Within PBEsol, ordered Al0.5Ga1.5Se2Te in Cm is found to have a lowest zone-center optical phonon frequency (negative if imaginary) of 37.99 cm⁻¹.